First-principles data

1. PbI2 monolayer contacted by Sn(100): r²SCAN+rVV10 with HSE06 band edges (remark: this method failed a lab check: a barrier's change between two contacts, against spectra) Schottky barrier Φp 2.648 eV
2. intermetallic Y2Co2Ru (C2/c, No. 15): r²SCAN PDOS(EF) of yttrium 4d orbitals per eV per atom of Y 0.37, PDOS(EF) of cobalt 3d orbitals per eV per atom of Co 0.49, PDOS(EF) of ruthenium 4d orbitals per eV per atom of Ru 0.46
3. intermetallic Y3Pt8Au (R3m, No. 160): r²SCAN reflection dip wavelength λ_dip 660 nm, reflectance at the local minimum of the reflection spectrum 52 %
4. Sr2YScCu4Zn4 (C2/m): PET-OMat-S (machine-learned potential) lowest optical phonon frequency at Γ (imaginary shown as negative) 53.11 cm^-1
5. thallium terbium erbium selenide Tl2TbErSe4 (P2/m, No. 10): r²SCAN+rVV10 splitting of the top two valence bands 1.00 eV
6. In3B2As2Sb3 (R3m, No. 160): GGA-PBEsol average volume per atom 25.4 Å3/atom
7. cubic Y2O3 (Ia-3, No. 206), germanium–oxygen defect pair (Ge_Y–O_i): HSE (remark: the host may rearrange around Ge_Y–O_i(+3)) complex binding energy for Ge_Y^{•} + O_i^{••} → (Ge_Y–O_i)^{•••} (> 0 is attractive) 0.53 eV
8. manganese nickel germanide Mn3Ni24Ge5 (P4/mmm, No. 123): r²SCAN enthalpy of formation -0.22 eV atom⁻¹
9. lanthanum bismuth scandium oxide LaBiScO2 (Cmcm, No. 63): r²SCAN closest Sc–O contact distance 2.07 Å, closest La–O contact distance 2.39 Å, closest La–Bi contact distance 3.45 Å
10. CoAuP (P4/nmm): SevenNet-0 (machine-learned potential) (remark: doubtful: the cell is unstable against strain in DFT) C11 148.9 GPa, C12 126.9 GPa, C13 145.4 GPa, C33 279.4 GPa, C44 -3.77 GPa
11. MnPaBr6 (R-3): HSE computed direct gap Eg^dir 3.16 eV
12. yttrium manganese silicide YMn2Si (R3m, No. 160), (11-20)-oriented surface, 11.5 Å film: vdW-DF2 work function Φ 4.27 eV
13. antiperovskite Sr3BiN, oxygen on the bismuth site: r²SCAN+rVV10 with HSE06 band edges ε(+1/0) − Ev 0.49 eV, Ec − ε(+1/0) 0.43 eV
14. YGe(001)/Ca2PI(0001): r²SCAN+rVV10 shortest nearest-neighbor distance across the interface 2.97 Å, interface dipole Δ -0.106 eV
15. ZnGaAsS (R3m, No. 160): r²SCAN+SOC relaxation-time-normalized electrical conductivity of the undoped crystal parallel to the a axis at 900 K 0.00066 ×10¹⁸ per Ω m s, ratio of c-axis electrical conductivity to relaxation time at 900 K without doping 0.00049 ×10¹⁸ per Ω m s
16. intermetallic V4W3 (I4/mmm, No. 139): PBEsol+DMFT long-time d-shell moment in the paramagnet (maximum over sites) 0.223 μ_B, instantaneous d-shell moment (maximum over sites) 1.847 μ_B, m*/m_band 1.189
17. Li(NH3)B3H8 (Cc): r²SCAN+rVV10 K/G 2.43, longitudinal sound velocity 4.46 km s⁻¹, transverse acoustic velocity 2.30 km s⁻¹, average sound velocity 2.58 km s⁻¹, Debye temperature 377 K, minimum lattice contribution to the thermal conductivity 1.2 W/(m K)
18. SiO2 (C2/m, No. 12): HSE computed energy gap 7.83 eV; vs experimental value: SiO2 (phase not stated): band gap = 9.0 eV (300 K)
19. nickel cadmium fluoride NiCdF6 (R-3, No. 148): HSE06+BSE energy of the first bright exciton 2.987 eV
20. CaP3 (C2/m): r²SCAN K/G 1.81, longitudinal sound velocity 6.10 km s⁻¹, transverse acoustic velocity 3.44 km s⁻¹, average sound velocity 3.83 km s⁻¹, Debye temperature 416 K, minimum lattice contribution to the thermal conductivity 0.96 W/(m K)
21. FeCm4OS6 (P63mc, No. 186): r²SCAN me* along c 1.6 m0
22. LuAlB4 (Cmmm): r²SCAN incompressibility 188 GPa
23. K3TeO3F3 (R3, No. 146), +3% biaxial strain in the (0001) plane, other dimensions held: HSE computed minimum direct energy gap 4.567 eV, average in-plane stress (σxx + σyy)/2 (tensile > 0) 2.350 GPa
24. Rb3NbO4 (Pnma), no spin: r²SCAN+U modulus of rigidity 8.4 GPa, Young's modulus E 22.8 GPa